Formula & Symmetry & Functional & Result & experiment \\
\hline
CaGeN2 & Pca21 & r2SCAN meta-GGA & D_calc 4.32 g/cc; energy above the lowest-energy combination of other phases -141 meV/atom; cohesive energy 4.67 eV per atom & - \\
tetragonal strontium hafnate & - & r2SCAN meta-GGA & D_calc 7.63 g/cc & SrHfO3 (orthorhombic perovskite, Pnma): density = 7.6 g/cm³ \\